Simulation summary

Q: What does DFT-r2SCAN give for CrTaB2 [Amm2]?
A: The real part of the dielectric constant at a wavelength of 633 nm is 4.8 and the absorptive part ε_2 of the complex permittivity for 633 nm light is 17.

Task: estimate the r²SCAN+rVV10 result for FeK3S3 [P21/c].
Answer: energy above the ground-state hull 0.0 meV per atom, cohesive energy per atom 3.62 eV/atom and density ρ 2.39 g/cm3

Q: What does r²SCAN+rVV10 with HSE06 band edges give for Fm-3m Ag(110) on Pmn21 Te2SO7(110), fit 3 (remark: this method failed a lab check: a barrier's change between two metals on one substrate)?
A: The E_c − E_F at the interface is 1.82 eV and the E_F − E_v at the interface is 3.01 eV.

Task: estimate the DFT-r2SCAN result for monoclinic RbTaO3 [C2/m].
Answer: G-modulus 29.2 GPa, Young's modulus (Y) 77.6 GPa, Poisson's ratio 0.33, density ρ 6.27 g/cm3, bulk modulus 71.3 GPa and universal elastic anisotropy index 1.5

Q: What does DFT-r2SCAN give for americium oxychloride [P4/nmm] (+2.25% uniaxial strain parallel to [110])?
A: The largest local magnetic moment (spin contribution) is 6.010 μB.

Task: estimate the DFT-r2SCAN result for Cu2La2O5 [C2/c].
Answer: K_0 143 GPa

Q: What does r²SCAN+rVV10 give for LaTlNa2Cl6 [R3]?
A: The number of electrons in occupied 3p states per Cl atom is 5.6 and the occupied Cl 3p band center relative to the valence band maximum is -1.65 eV.

Task: estimate the DFT-r2SCAN result for InTl3F6 [Fm-3m].
Answer: shortest In–F bond length 2.07 Å and shortest Tl–F bond length 2.58 Å

Q: What does DFT-r2SCAN give for Ru5V4Si [P4/mmm]?
A: The mean V Bader volume is 9.2 Å3, the mean Ru Bader volume is 17.0 Å3 and the mean Si Bader volume is 10.2 Å3.

Q: What does DFT-r2SCAN give for NbTi3La3Ba2O15 [P3c1]?
A: The EFG tensor eigenvalue V_zz for Nb is 8.24 ×10²¹ V/m², the EFG asymmetry parameter η at the Nb site is 0.00, the Nb NQCC (absolute value) is 63.7 MHz and the highest NQR transition frequency for Nb is 10.6 MHz.

Q: What does r²SCAN+rVV10 give for MnTeSe4 [C2/m]?
A: The shortest Mn–Se bond length is 2.52 Å and the shortest Te–Se bond length is 2.77 Å.

Task: estimate the r²SCAN+rVV10 result for GdCuHg2Cd12S16 [I-42m].
Answer: density ρ 5.19 g/cm3, decomposition energy ΔE_d (compound minus competing phases) 56 meV per atom and cohesive energy per atom 3.10 eV/atom